Computed values

- orthorhombic intermetallic CaAuSn2 (Cmcm): r2SCAN E_f -0.5 eV per atom
- tetragonal Ba2CdF6 (barium cadmium fluoride) (I4/mmm): PET-MAD-S 1.6 (machine-learned potential) elastic stiffness c11 128.9 GPa, elastic stiffness c12 14.10 GPa, elastic stiffness c13 48.22 GPa, elastic stiffness c33 51.05 GPa, elastic stiffness c44 -30.66 GPa
- tetragonal intermetallic MnAu2 (I4/mmm): r2SCAN L* value 73, a* -5, b* coordinate in CIELAB colour space 3, CIELAB chroma C* 6
- K3Ag3As2 (R-3m), K on Ag's site, in the growth that favours it most: r²SCAN+rVV10 with HSE06 band edges formation energy E_f of the defect with charge +1 for a Fermi level at the top of the valence band 1.33 eV, formation energy E_f of the defect with charge 0 for a Fermi level at the top of the valence band 1.58 eV
- tetragonal MgSnP2 (magnesium tin phosphide) (I-42d), cobalt replacing tin, in the growth that favours it most: r²SCAN with HSE06 band edges formation energy E_f of the defect with charge +2 for a Fermi level at the top of the valence band 3.07 eV, formation energy E_f of the defect with charge +1 for a Fermi level at the top of the valence band 2.82 eV, formation energy E_f of the defect with charge 0 for a Fermi level at the top of the valence band 3.33 eV, formation energy E_f of the defect with charge -1 for a Fermi level at the top of the valence band 4.21 eV, formation energy E_f of the defect with charge -2 for a Fermi level at the top of the valence band 5.47 eV, formation energy E_f of the defect with charge -3 for a Fermi level at the top of the valence band 8.24 eV
- Ca4Bi2O (I4/mmm): HSE06 computed smallest direct gap 1.74 eV
- orthorhombic KCuTiTeSe2 (Cmcm): r²SCAN+rVV10 magnetic moment 0.0 μB/atom
- amorphous ZrSiO4, Y on Zr's site, mean over sites: r2SCAN (remark: the same calculation in HSE06 failed its lab check; a learned potential made the glass) (0/-) CTL above the VBM 0.40 eV
- rhombohedral VHTeSe (R3m): r²SCAN+rVV10 energy above the hull (EAH) 113 meV atom⁻¹, crystal binding energy relative to isolated atoms 3.57 eV per atom, density 6.36 g/cc, formation energy per atom including spin-orbit coupling -0.450 eV per atom
- orthorhombic KVO2(SO4)·H2O (P2_12_12_1): r2SCAN CBM effective mass 3.60 m0
- hexagonal Ti6Sn2As (titanium tin arsenide) (P-62m): r2SCAN electron-phonon coupling parameter λ_ep 0.20, proportion of the total e-ph coupling strength λ carried by the three lowest-lying branches 20 %, superconducting transition temperature 0.00 K, anisotropic superconducting transition temperature 0.00 K, electronic heat capacity coefficient renormalised by electron-phonon coupling 10 mJ/(K² mol of formula units), spin-summed density of states at the Fermi energy 0.41 per eV per atom
- tetragonal intermetallic ZrTiPd (I4mm): r2SCAN ħω_p (intraband, unscreened) 4.11 eV, lowest unscreened intraband plasma energy over electric-field directions 3.72 eV, lowest-energy plasmon 11.90 eV, Q_LSP (−ε′/ε″) at 633 nm 0.25, α_s (opaque sample) 37 %, T_lum (film thickness 10 nm) 16 %
- hexagonal LaZr3N4 (lanthanum zirconium nitride) (P6_3/mmc): r2SCAN L* value 84, a* -1, b* coordinate in CIELAB colour space 65, CIELAB chroma C* 65
- tetragonal Zr2Ni2GaSb (zirconium nickel gallium antimonide) (I-42d): r²SCAN+rVV10 density 7.62 g/cc, energy relative to competing phases -77 meV atom⁻¹, crystal binding energy relative to isolated atoms 5.40 eV per atom
- tetragonal intermetallic ZrTa2Ga4 (I4/mmm): r2SCAN ħω_p (intraband, unscreened) 2.59 eV, lowest unscreened intraband plasma energy over electric-field directions 2.49 eV, lowest-energy plasmon 16.95 eV, α_s (opaque sample) 45 %, T_lum (film thickness 10 nm) 25 %, spectral width of the hyperbolic regime 0.00 eV
- rhombohedral Mg2VSbO6 (R3), at 300 K: r2SCAN third-order force as a percentage of the second-order force for classical thermal displacements 15, 100 × τ_4ph⁻¹/τ_total⁻¹ for heat-carrying modes 3, Wigner coherence term as a percentage of total κ_L 3